Calculated properties

Crystal; Symmetry; Method; Result
Si3O5NH; Fmm2; r2SCAN+rVV10; "cell volume V 1291 Å³; number of atoms in the cell 80"
FePd15Cu4; P4/mmm; r2SCAN; cell volume V (Z = 1) 283.8 Å³
Pt2Zn; P-3m1; r2SCAN; "cell volume V 44.01 Å³; number of atoms in the cell 3"
ordered Cd0.5Hg0.5Se0.5Te0.5; R3m; Stillinger-Weber (force field); "cell volume V (hexagonal axes, 12 atoms) 368.1 Å³; volume per atom 30.67 Å³"
Ti4Co2Ga5; P2/m; r2SCAN; cell volume V (11 atoms) 163.3 Å³
8H-SiC; P63mc; Tersoff (force field); "cell volume V (16 atoms) 156.8 Å³; volume per atom 9.798 Å³"
SrCaSi; Pnma; r2SCAN; cell volume V (12 atoms) 363.5 Å³
Rb2PbO3; Cmcm; AM05; cell volume V (Z = 4) 497.5 Å³
Li2PtSi3; P63/mmc; r2SCAN; "cell volume V (Z = 2) 172.6 Å³; volume per atom 14.38 Å³"
K3CaV2O8; C2/m; r2SCAN; "cell volume V 448.8 Å³; number of atoms in the cell 28; volume per atom 16.03 Å³"
Cs3Ir2O8; R-3m; r2SCAN; "cell volume V (hexagonal axes, 39 atoms) 830.7 Å³; volume per atom 21.30 Å³"
U4O7; P-43m; r2SCAN; "cell volume V (11 atoms) 163.1 Å³; volume per atom 14.83 Å³"